DFT results

When ScHf3Pt12 [P4/mmm] is calculated with r2SCAN, the cell volume (16 atoms) is 256.0 Å³.
When CsCuF3 [P4/mbm] is calculated with CHGNet 0.3.0 (machine-learned potential), the volume of the conventional unit cell (Z = 2) is 177.8 Å³.